Task: estimate the DFT (r2SCAN) result for PdScZnZr (space group P4mm).
Answer: quadrupole coupling size (Zr) 8.38 MHz, highest NQR line (Zr) 2.52 MHz, field gradient Vzz (Pd) -3.66 ×10²¹ V/m², field gradient's asymmetry (Pd) 0.00, quadrupole coupling size (Pd) 58.4 MHz and highest NQR line (Pd) 17.5 MHz

Q: What does DFT (r2SCAN) give for AsCoTe (space group P2$_{1}$3)?
A: The quadrupole coupling size (As) is 138 MHz, the highest NQR line (As) is 69.2 MHz, the field gradient Vzz (Te) is 20.3 ×10²¹ V/m² and the field gradient's asymmetry (Te) is 0.00.

Q: What does DFT (r2SCAN) give for Al$_{2}$CaZn$_{3}$ (space group P6/mmm)?
A: The quadrupole coupling size (Zn) is 3.01 MHz, the highest NQR line (Zn) is 0.827 MHz, the field gradient Vzz (Al) is -1.55 ×10²¹ V/m², the field gradient's asymmetry (Al) is 0.00, the quadrupole coupling size (Al) is 5.50 MHz and the highest NQR line (Al) is 1.65 MHz.

Task: estimate the DFT (r2SCAN) result for Hf3Zr3GaBi2 (space group P-62m).
Answer: quadrupole coupling size (Zr) 4.09 MHz, highest NQR line (Zr) 1.20 MHz, field gradient Vzz (Ga) -7.49 ×10²¹ V/m², field gradient's asymmetry (Ga) 0.00, quadrupole coupling size (Ga) 31.0 MHz and highest NQR line (Ga) 15.5 MHz

Task: estimate the DFT (r2SCAN) result for Pd3Cu2B (space group Cmmm).
Answer: quadrupole coupling size (B) 0.401 MHz and highest NQR line (B) 0.220 MHz

Q: What does DFT (r2SCAN) give for CuGa2Se4 (space group I-42m)?
A: The quadrupole coupling size (Ga) is 2.97 MHz, the highest NQR line (Ga) is 1.49 MHz, the field gradient Vzz (Se) is -12.3 ×10²¹ V/m² and the field gradient's asymmetry (Se) is 0.90.

Q: What does r2SCAN+U+rVV10 give for Rb3NaMn2Br8 (space group P-3m1)?
A: The quadrupole coupling size (Mn) is 26.7 MHz and the highest NQR line (Mn) is 8.02 MHz.

Task: estimate the DFT (r2SCAN) result for Ba$_{2}$Ga$_{2}$O$_{6}$Sr (space group I4/mmm).
Answer: quadrupole coupling size (Sr) 51.8 MHz, highest NQR line (Sr) 8.63 MHz, field gradient Vzz (Ga) 0.59 ×10²¹ V/m², field gradient's asymmetry (Ga) 0.00, quadrupole coupling size (Ga) 2.45 MHz and highest NQR line (Ga) 1.22 MHz

Task: estimate the DFT (r2SCAN) result for Ge$_{4}$Ni$_{4}$Sr$_{3}$ (space group I$\bar{4}$3m).
Answer: quadrupole coupling size (Ni) 0.459 MHz, highest NQR line (Ni) 0.230 MHz, field gradient Vzz (Ge) -8.21 ×10²¹ V/m², field gradient's asymmetry (Ge) 0.00, quadrupole coupling size (Ge) 38.9 MHz and highest NQR line (Ge) 6.48 MHz

Task: estimate the DFT (r2SCAN) result for GaRu$_{2}$ (space group I4/mmm).
Answer: quadrupole coupling size (Ga) 31.1 MHz and highest NQR line (Ga) 15.6 MHz

Q: What does DFT (r2SCAN) give for Pt$_{9}$TaZn$_{2}$ (space group P4/mmm)?
A: The quadrupole coupling size (Zn) is 1.32 MHz and the highest NQR line (Zn) is 0.395 MHz.

Q: What does r2SCAN+U give for K2YPuO6 (space group Fm-3m)?
A: The quadrupole coupling size (O) is 3.00 MHz and the highest NQR line (O) is 0.901 MHz.

Task: estimate the r2SCAN+rVV10 result for C$_{14}$H$_{18}$Cl$_{2}$N$_{2}$Pt (space group P2$_{1}$/c).
Answer: quadrupole coupling size (Cl) 41.8 MHz and highest NQR line (Cl) 20.9 MHz

Task: estimate the r2SCAN+U+rVV10 result for In2CrCl4 (space group I4/mmm).
Answer: quadrupole coupling size (Cr) 13.7 MHz and highest NQR line (Cr) 6.85 MHz

Q: What does DFT (r2SCAN) give for BCErNi (space group P4/nmm)?
A: The quadrupole coupling size (B) is 1.59 MHz, the highest NQR line (B) is 0.797 MHz, the field gradient Vzz (C) is -1.62 ×10²¹ V/m² and the field gradient's asymmetry (C) is 0.00.

Q: What does DFT (r2SCAN) give for Cu$_{9}$Ge$_{4}$Sr (space group I4/mcm)?
A: The quadrupole coupling size (Ge) is 28.8 MHz and the highest NQR line (Ge) is 4.54 MHz.

Q: What does r2SCAN+rVV10 give for C$_{6}$H$_{6}$BNO$_{4}$ (space group P2$_{1}$/c)?
A: The quadrupole coupling size (N) is 1.39 MHz and the highest NQR line (N) is 1.09 MHz.

Q: What does DFT (r2SCAN) give for NbCuZnIn (space group Pmmm)?
A: The quadrupole coupling size (Cu) is 21.7 MHz, the highest NQR line (Cu) is 10.9 MHz, the field gradient Vzz (Zn) is 6.25 ×10²¹ V/m², the field gradient's asymmetry (Zn) is 0.33, the quadrupole coupling size (Zn) is 18.5 MHz and the highest NQR line (Zn) is 5.42 MHz.

Task: estimate the DFT (r2SCAN) result for BaGeO$_{6}$W (space group P$\bar{3}$1c).
Answer: quadrupole coupling size (O) 2.66 MHz and highest NQR line (O) 0.780 MHz

Q: What does r2SCAN+U give for Mg$_{14}$MnO$_{16}$Zn (space group Pmmm)?
A: The quadrupole coupling size (Mn) is 15.2 MHz and the highest NQR line (Mn) is 4.54 MHz.

Task: estimate the r2SCAN+U result for NiSb2O4 (space group P42/mbc).
Answer: quadrupole coupling size (Sb) 503 MHz and highest NQR line (Sb) 150 MHz

Task: estimate the DFT (r2SCAN) result for MgZnPdF6 (space group P-31c).
Answer: quadrupole coupling size (Zn) 4.88 MHz, highest NQR line (Zn) 1.46 MHz, field gradient Vzz (F) 7.97 ×10²¹ V/m² and field gradient's asymmetry (F) 0.98

Q: What does DFT (r2SCAN) give for GaLa$_{4}$Ru (space group C2/c)?
A: The quadrupole coupling size (Ga) is 20.3 MHz and the highest NQR line (Ga) is 10.5 MHz.

Task: estimate the DFT (r2SCAN) result for Al$_{2}$Cu$_{2}$PdRhTi$_{2}$ (space group P$\bar{4}$m2).
Answer: quadrupole coupling size (Al) 0.940 MHz and highest NQR line (Al) 0.255 MHz

Task: estimate the DFT (r2SCAN) result for Cs$_{2}$O$_{3}$Zr (space group Cmcm).
Answer: quadrupole coupling size (Zr) 26.4 MHz and highest NQR line (Zr) 6.98 MHz

Q: What does r2SCAN+rVV10 give for Cl$_{2}$H$_{6}$MgN$_{2}$ (space group Imma)?
A: The quadrupole coupling size (N) is 3.16 MHz, the highest NQR line (N) is 2.37 MHz, the field gradient Vzz (Cl) is -4.14 ×10²¹ V/m², the field gradient's asymmetry (Cl) is 0.26, the quadrupole coupling size (Cl) is 8.18 MHz and the highest NQR line (Cl) is 4.14 MHz.

Q: What does DFT (r2SCAN) give for Cu$_{2}$La$_{2}$O$_{2}$STe (space group P4mm)?
A: The quadrupole coupling size (S) is 6.06 MHz and the highest NQR line (S) is 3.03 MHz.

Task: estimate the r2SCAN+U result for BaCoO$_{8}$V$_{2}$ (space group P$\bar{3}$).
Answer: quadrupole coupling size (Co) 144 MHz, highest NQR line (Co) 30.9 MHz, field gradient Vzz (V) 2.08 ×10²¹ V/m², field gradient's asymmetry (V) 0.00, quadrupole coupling size (V) 2.62 MHz and highest NQR line (V) 0.562 MHz

Task: estimate the DFT (r2SCAN) result for AgLaOSb (space group P4/nmm).
Answer: quadrupole coupling size (O) 0.172 MHz and highest NQR line (O) 0.052 MHz

Q: What does DFT (r2SCAN) give for Nb$_{2}$PdRu (space group P4/mmm)?
A: The quadrupole coupling size (Ru) is 24.3 MHz, the highest NQR line (Ru) is 7.28 MHz, the field gradient Vzz (Pd) is 2.25 ×10²¹ V/m², the field gradient's asymmetry (Pd) is 0.00, the quadrupole coupling size (Pd) is 35.9 MHz and the highest NQR line (Pd) is 10.8 MHz.

Q: What does DFT (r2SCAN) give for CoIn$_{3}$Sr$_{2}$ (space group P6$_{3}$/mmc)?
A: The quadrupole coupling size (Co) is 19.9 MHz, the highest NQR line (Co) is 4.26 MHz, the field gradient Vzz (In) is -8.41 ×10²¹ V/m², the field gradient's asymmetry (In) is 0.69, the quadrupole coupling size (In) is 157 MHz and the highest NQR line (In) is 25.1 MHz.

Task: estimate the DFT (r2SCAN) result for Au$_{6}$Ca$_{2}$Mg (space group P$\bar{3}$m1).
Answer: quadrupole coupling size (Mg) 6.96 MHz and highest NQR line (Mg) 2.09 MHz